Computed values

1. C$_4$H$_6$S [C2/c]: LDA volume 9.1 Å³ per atom
2. KFe$_4$N$_4$ [I4/m]: r²SCAN volume 12.0 Å³ per atom
3. SbSi$_{15}$F$_{64}$ [P$\bar{4}$3m]: rev-vdW-DF2 volume 16.3 Å³ per atom
4. Cs2LaLuS4 [P-3m1]: LDA volume 28.1 Å³ per atom